Simulation summary

compound	symmetry	functional	result
K2NiF5	P4/mmm	r2SCAN+U shifted to the HSE06 gap	n(E ⊥ c) at 589 nm 1.53; refractive index along the c axis at 589 nm 1.46
KNa4SnSb3	P2_1/c	r2SCAN+rVV10 shifted to the HSE06 gap	index of refraction for b-polarized light (589 nm) 3.00; RI at 589 nm (8° from the c axis) 3.01; refractive index at 589 nm nearly normal to the bc plane 3.68
AgMnO2	C2/m	r2SCAN+U shifted to the HSE06 gap	refractive index at 589 nm in a direction 49° from the a axis 2.43; RI at 589 nm (37° from the c axis) 2.55; n(589 nm) at 7° from the b axis 2.78
SrInI2Br	Cmcm	r2SCAN+rVV10 shifted to the HSE06 gap	refractive index at 589 nm for light polarized along a 2.19; index of refraction for b-polarized light (589 nm) 2.17; refractive index along the c axis at 589 nm 2.21
CsBeCl3	C2/m	r2SCAN+rVV10 shifted to the HSE06 gap	refractive index at 589 nm in a direction 43° from the a axis 1.66; RI at 589 nm (43° from the c axis) 1.68; index of refraction for b-polarized light (589 nm) 1.68
Rb3UNp2Se6	C2/m	r2SCAN+rVV10 shifted to the HSE06 gap	refractive index at 589 nm in a direction 15° from the a axis 2.24; RI at 589 nm (33° from the c axis) 2.30; index of refraction for b-polarized light (589 nm) 2.53
K2Y4Cu4Se9	C2/m	r2SCAN shifted to the HSE06 gap	refractive index at 589 nm in a direction 20° from the a axis 2.79; index of refraction for b-polarized light (589 nm) 2.83; RI at 589 nm (39° from the c axis) 2.99
Rb3Ca2H4F3	Immm	r2SCAN shifted to the HSE06 gap	refractive index at 589 nm for light polarized along a 1.60; index of refraction for b-polarized light (589 nm) 1.59; refractive index along the c axis at 589 nm 1.59
zinc bisulfate	P2_1/c	r2SCAN shifted to the HSE06 gap	RI at 589 nm (8° from the c axis) 1.58; index of refraction for b-polarized light (589 nm) 1.61; refractive index at 589 nm nearly normal to the bc plane 1.61
K2CoAgH6	P-3m1	r2SCAN shifted to the HSE06 gap	n(E ⊥ c) at 589 nm 1.81; refractive index along the c axis at 589 nm 2.20
Tl2BaCeF8	Pmmm	r2SCAN shifted to the HSE06 gap	refractive index at 589 nm for light polarized along a 1.88; index of refraction for b-polarized light (589 nm) 2.02; refractive index along the c axis at 589 nm 1.90
Na3LaU2N6	C2/m	r2SCAN shifted to the HSE06 gap	RI at 589 nm (28° from the c axis) 2.25; index of refraction for b-polarized light (589 nm) 2.79; refractive index at 589 nm in a direction 40° from the a axis 2.89
C18H14N2O2	P-1	r2SCAN+rVV10 shifted to the HSE06 gap	RI at 589 nm (46° from the c axis) 1.74; refractive index at 589 nm in a direction 18° from the a axis 1.79; n(589 nm) at 48° from the b axis 2.03
LiAc2NbO6	P21/c	r2SCAN shifted to the HSE06 gap	RI at 589 nm (22° from the c axis) 2.12; index of refraction for b-polarized light (589 nm) 2.13; refractive index at 589 nm in a direction 13° from the a axis 2.14
NaNi2NpO6	R3	r2SCAN+U shifted to the HSE06 gap	n(E ⊥ c) at 589 nm 2.42; refractive index along the c axis at 589 nm 2.37
Na3Sr2RuO6	C2/m	r2SCAN shifted to the HSE06 gap	refractive index (589 nm, nearly ⊥ ab plane) 2.04; refractive index at 589 nm in a direction 8° from the a axis 2.09; index of refraction for b-polarized light (589 nm) 2.10
LiHgPO4	P-42_1m	r2SCAN shifted to the HSE06 gap	n(E ⊥ c) at 589 nm 1.84; refractive index along the c axis at 589 nm 1.75
PuOCl4	I4/m	r2SCAN+rVV10 shifted to the HSE06 gap	n(E ⊥ c) at 589 nm 3.12; refractive index along the c axis at 589 nm 2.49
CsAgMnBr4	P2_1/m	r2SCAN+U+rVV10 shifted to the HSE06 gap	index of refraction for b-polarized light (589 nm) 1.88; refractive index at 589 nm in a direction 37° from the a axis 1.88; RI at 589 nm (15° from the c axis) 1.91
Tl8PaSe6	R-3	r2SCAN+rVV10 shifted to the HSE06 gap	n(E ⊥ c) at 589 nm 3.11; refractive index along the c axis at 589 nm 3.09
Sr2MgS3	P-3m1	r2SCAN shifted to the HSE06 gap	n(E ⊥ c) at 589 nm 2.23; refractive index along the c axis at 589 nm 2.24
Pb2(HF2)(PF6)F2	P-1	r2SCAN+rVV10 shifted to the HSE06 gap	n(589 nm) at 33° from the b axis 1.62; refractive index at 589 nm in a direction 56° from the a axis 1.63; refractive index at 589 nm in a direction 38° from the a axis 1.66
Na2Co(AsO4)(CO3)	P21/m	r2SCAN+U shifted to the HSE06 gap	index of refraction for b-polarized light (589 nm) 1.73; refractive index at 589 nm in a direction 13° from the a axis 1.73; RI at 589 nm (10° from the c axis) 1.86
Li3In3CrCl8	C2/m	r2SCAN+U shifted to the HSE06 gap	RI at 589 nm (46° from the c axis) 2.09; index of refraction for b-polarized light (589 nm) 2.12; refractive index at 589 nm in a direction 15° from the a axis 2.12